Calculations on YNi3Sn2 (P-62m, No. 189) with DFT (r2SCAN) yield a permittivity at 633 nm (ε1) of -1.8 and a permittivity at 633 nm (ε2) of 15.
With DFT (r2SCAN), we obtain for VMnB4 (P6/mmm, No. 191) a permittivity at 633 nm (ε1) of -0.42 and a permittivity at 633 nm (ε2) of 19.
With r2SCAN+rVV10, we obtain for Ba2ScTaSe6 (R-3m) a permittivity at 633 nm (ε1) of 6.1 and a permittivity at 633 nm (ε2) of 8.5.
With DFT (r2SCAN), we obtain for Sc2Pt3Al (R-3m, No. 166) a permittivity at 633 nm (ε1) of 2.8 and a permittivity at 633 nm (ε2) of 15.
With DFT (r2SCAN), we obtain for inverse Heusler Fe2CoGa a permittivity at 633 nm (ε1) of -3.0 and a permittivity at 633 nm (ε2) of 23.
With DFT (r2SCAN), we obtain for ScHfRu2 (Fm-3m) a permittivity at 633 nm (ε1) of 5.6 and a permittivity at 633 nm (ε2) of 19.
With DFT (r2SCAN), we obtain for Sc5Au4Al (P4/mmm, No. 123) a permittivity at 633 nm (ε1) of -3.1 and a permittivity at 633 nm (ε2) of 11.
With DFT (r2SCAN), we obtain for CrZn2Ga (P4/mmm, No. 123) a permittivity at 633 nm (ε1) of 12 and a permittivity at 633 nm (ε2) of 24.
Calculations on Ba2Ir2Ga2B (C2/m, No. 12) with DFT (r2SCAN) yield a permittivity at 633 nm (ε1) of 4.4 and a permittivity at 633 nm (ε2) of 13.
With DFT (r2SCAN), we obtain for Ti2NbSi (Cmcm) a permittivity at 633 nm (ε1) of 0.78 and a permittivity at 633 nm (ε2) of 25.
With DFT (r2SCAN), we obtain for PdPt3Ga2 (Pmc21, No. 26) a permittivity at 633 nm (ε1) of -6.7 and a permittivity at 633 nm (ε2) of 23.
Calculations on 1T-manganese diselenide (P-3m1, No. 164) with r2SCAN+rVV10 yield a permittivity at 633 nm (ε1) of 6.6 and a permittivity at 633 nm (ε2) of 15.
Calculations on CeO (Fm-3m) with r2SCAN+U yield a permittivity at 633 nm (ε1) of -5.2 and a permittivity at 633 nm (ε2) of 6.1.
Calculations on samarium ditelluride (P4/nmm, No. 129) with r2SCAN+rVV10 yield a permittivity at 633 nm (ε1) of 5.4 and a permittivity at 633 nm (ε2) of 4.1.
With DFT (r2SCAN), we obtain for MgAu6Zn2 (P-3m1, No. 164) a permittivity at 633 nm (ε1) of -18 and a permittivity at 633 nm (ε2) of 6.7.
With DFT (r2SCAN), we obtain for LiLaGe (P-62m, No. 189) a permittivity at 633 nm (ε1) of 13 and a permittivity at 633 nm (ε2) of 26.
With DFT (r2SCAN), we obtain for CaYAg2 (P4/mmm) a permittivity at 633 nm (ε1) of -2.8 and a permittivity at 633 nm (ε2) of 5.2.
Calculations on ZrRuAl2 (P4/mmm, No. 123) with DFT (r2SCAN) yield a permittivity at 633 nm (ε1) of 2.0 and a permittivity at 633 nm (ε2) of 10.
Calculations on Zr4GeC2Bi (P-6m2, No. 187) with DFT (r2SCAN) yield a permittivity at 633 nm (ε1) of 0.13 and a permittivity at 633 nm (ε2) of 16.
With DFT (r2SCAN), we obtain for V12IrSi3 (Pmmm) a permittivity at 633 nm (ε1) of -4.8 and a permittivity at 633 nm (ε2) of 31.
With DFT (r2SCAN), we obtain for LaMg2In3 (P63/mmc, No. 194) a permittivity at 633 nm (ε1) of -17 and a permittivity at 633 nm (ε2) of 26.
With DFT (r2SCAN), we obtain for MgZrPt (Pnma, No. 62) a permittivity at 633 nm (ε1) of 0.34 and a permittivity at 633 nm (ε2) of 14.
Calculations on BaZr2Se4 (Cmcm, No. 63) with r2SCAN+rVV10 yield a permittivity at 633 nm (ε1) of 6.6 and a permittivity at 633 nm (ε2) of 7.5.
Calculations on Ta5Ni4P4 (I4/m, No. 87) with DFT (r2SCAN) yield a permittivity at 633 nm (ε1) of 4.8 and a permittivity at 633 nm (ε2) of 21.